First-principles data

Formula & Symmetry & Functional & Remark & Pugh ratio (K/G) & Longitudinal sound velocity [km/s] & Shear-wave speed c$_s$ [km/s] & Average sound velocity [km/s] & Characteristic Debye temperature Θ [K] & Minimal lattice thermal conductivity (k$_{min}$) [W m⁻¹ K⁻¹] \\
\hline
Sc$_3$MgCo$_2$ & P4/mmm & r²SCAN & metallic, and in good metals electrons carry most of the heat & 1.42 & 5.79 & 3.49 & 3.86 & 435 & 1.0 \\